Calculated properties

- HfPd3 [Pm-3m], neutral Pd-on-Hf antisite, 32-atom cell, Hf-rich: HSE06 hybrid DFT (remark: doubtful: it includes the strain energy of another functional's geometry) energy of formation 3.8 eV
- Ta5WAl2C4 [P-3m1], neutral W vacancy, 48-atom cell, from the pure elements: DFT (PBEsol) energy of formation 1.4 eV
- divanadium carbide [P-3m1], neutral carbon vacancy defect (Va<sub>C</sub>), C-rich: r2SCAN meta-GGA energy of formation 2.9 eV
- BiSb<sub>5</sub>Se<sub>6</sub>Te<sub>3</sub> [P1], neutral antimony vacancy defect (VSb) (site 1 of 5), supercell size: 30 atoms, reference: pure elements: HSE06+D3(BJ) (remark: doubtful: it includes the strain energy of another functional's geometry) energy of formation 2.5 eV
- WRu<sub>3</sub> [P-6m2], neutral tungsten vacancy defect (VW), W-rich: r2SCAN meta-GGA energy of formation 2.1 eV
- Ti<sub>2</sub>Pt [I4/mmm], neutral oxygen interstitial (O<sub>i</sub>), supercell size: 27 atoms, reference: pure elements: r2SCAN+rVV10 energy of formation -4.4 eV
- MgZnS2 [Pna21], neutral S vacancy (site 2 of 2), 32-atom cell, from the pure elements: DFT (PBEsol) energy of formation 3.9 eV
- In<sub>2</sub>Ga<sub>3</sub>PSb<sub>4</sub> [Cm], neutral indium vacancy defect (VIn) (site 1 of 2), supercell size: 30 atoms, reference: pure elements: DFT-LDA (remark: doubtful: it includes the strain energy of another functional's geometry) energy of formation 1.9 eV
- Ga<sub>6</sub>Al<sub>2</sub>N<sub>5</sub>As<sub>3</sub> [P1], neutral gallium on the aluminum site (GaAl) (next to 4 N), supercell size: 32 atoms, reference: pure elements: PET-MAD-S 1.6 (machine-learned potential) energy of formation 1.4 eV
- HfTi2Zn3 [P4/mmm], neutral Zn-on-Ti antisite, 24-atom cell, from the pure elements: HSE06 hybrid DFT (remark: doubtful: it includes the strain energy of another functional's geometry) energy of formation 0.5 eV
- Cs<sub>3</sub>KCl<sub>4</sub> [Cmmm], neutral potassium vacancy defect (VK), supercell size: 32 atoms, reference: pure elements: TM (remark: doubtful: it includes the strain energy of another functional's geometry) energy of formation 5.2 eV
- SrMgAgAl2 [Imm2], neutral Al vacancy (5-fold site), 25-atom cell, from the pure elements: r2SCAN meta-GGA energy of formation 1.1 eV